First-principles data

Q: What does r²SCAN give for Sr3PtAg (space group Cmmm, no. 65)?
A: The ε_1 at 633 nm is -5.9 and the dielectric loss factor ε″ at 633 nm wavelength is 9.5.

Q: What does r2SCAN+rVV10 give for ZnIn2Se2S2 (space group P1) (at 300 K)?
A: The size of cubic forces relative to harmonic forces in per cent for classical thermal motion is 19, the 4ph percentage of the scattering rate of heat-carrying modes is 9 and the percentage contribution of tunneling to thermal conductivity is 1.

Q: What does PBEsol give for Ga2SbS4 (space group I4/m) (+2.4% biaxial strain in the (001) plane, other dimensions held)?
A: The lowest ω_opt(Γ) (< 0 if imaginary) is -36.87 cm-1.

Q: What does r²SCAN give for Ca2Te3O8 (space group P-1, no. 2)?
A: The splitting of the top two valence bands is 0.06 eV.

Task: estimate the TM result for a Bi dopant on a Te site in Pb6S5Te (space group P2/m, no. 10) (sublattice concentration 1/4) (remark: doubtful: it includes the strain energy of another functional's geometry).
Answer: ΔE_sub 1.6 eV

Q: What does r²SCAN give for SrAg2Al (space group R-3m)?
A: The elastic stiffness constant C11 is 109 GPa, the elastic stiffness constant C12 is 41.0 GPa, the elastic stiffness constant C13 is 21.6 GPa, the elastic stiffness constant C33 is 67.6 GPa, the elastic stiffness constant C44 is 14.4 GPa and the elastic stiffness constant C14 is 1.5 GPa.

Q: What does TPSS give for ZrWCrC (space group P-6m2, no. 187)?
A: The N(E) within ~0.2 eV of E_F is 1.028 states/eV per atom.

Q: What does r²SCAN give for AgLiMnAsTe4 (space group I-4, no. 82)?
A: The N(E) within ~0.2 eV of E_F is 0.148 states/eV per atom, the degree of spin polarisation around E_F is -22.49 % and the highest spin magnetic moment among all atomic sites is 4.229 μB.

Q: What does r2SCAN+rVV10+SOC give for In4AlAs3Sb2 (space group R3m, no. 160) (+0.75% (0001) biaxial strain)?
A: The N(E) within ~0.2 eV of E_F is 0.018 states/eV per atom.

Task: estimate the PET-OMat-S (machine-learned potential) result for HfZrW2Si2 (space group Fmm2).
Answer: Debye temperature derived from elastic moduli 389.8 K

Q: What does HSE12s give for Fe3CoPtNi7 (space group Pmmm) (-1% biaxial strain in the (001) plane)?
A: The computed E_g is 0.0 eV.

Task: estimate the r2SCAN+rVV10 result for C19H16ClNO (space group P-1, no. 2).
Answer: 2p-projected electron count per N site in the occupied bands 3.5, centroid of the occupied N 2p PDOS (E_VBM = 0) -3.73 eV, 3p-projected electron count per Cl site in the occupied bands 5.1 and centroid of the occupied Cl 3p PDOS (E_VBM = 0) -3.64 eV

Task: estimate the HSE06 with spin–orbit coupling result for In0.5Ga0.5As/Al0.5625Ga0.4375P0.375Sb0.625 on InP(001).
Answer: valence-band edge of In0.5Ga0.5As above that of Al0.5625Ga0.4375P0.375Sb0.625 -0.154 eV, computed E_g(In0.5Ga0.5As) 0.652 eV and computed E_g(Al0.5625Ga0.4375P0.375Sb0.625) 1.316 eV

Task: estimate the r2SCAN+rVV10 result for lithium tetrabromopalladate(II) (space group Cmce, no. 64).
Answer: mass density 4.55 g cm⁻³, signed distance to the hull of all other phases (positive above) 9 meV per atom and cohesive energy E_c 3.10 eV atom⁻¹

Task: estimate the r2SCAN with HSE06 band edges result for a Zr dopant on an Y site in Sr6YAl(BO3)6 (space group R-3, no. 148).
Answer: charge-state transition level (2-/3-) referenced to the VBM 6.23 eV and charge-state transition level (2-/3-) under the CBM 0.59 eV

Task: estimate the r2SCAN+rVV10 result for MgGeP2(100) [I-42d] covered by Zn2SnO4(011) [Imma] [spinel (111)].
Answer: separation work 2.24 J/m², shortest interatomic distance across the interface 1.63 angstrom and interfacial dipole shift 1.37 eV